Computed values

Zn5Al2S8 in I-4m2 / r2SCAN / field gradient Vzz (Al): -1.93 ×10²¹ V/m² / field gradient's asymmetry (Al): 0.76 / quadrupole coupling size (Al): 6.83 MHz / highest NQR line (Al): 1.88 MHz
Ga4Ca3Si2 in No. 12 / r2SCAN / field gradient Vzz (Si): 1.37 ×10²¹ V/m² / field gradient's asymmetry (Si): 0.07
Hf2La3O4N3 in No. 44 / r2SCAN / field gradient Vzz (Hf): 21.4 ×10²¹ V/m² / field gradient's asymmetry (Hf): 0.81 / quadrupole coupling size (Hf): 1747 MHz / highest NQR line (Hf): 348 MHz
Ti2CoAs in P21/m / r2SCAN / field gradient Vzz (Co): -3.02 ×10²¹ V/m² / field gradient's asymmetry (Co): 0.07 / quadrupole coupling size (Co): 30.6 MHz / highest NQR line (Co): 6.56 MHz / field gradient Vzz (As): 1.75 ×10²¹ V/m² / field gradient's asymmetry (As): 0.57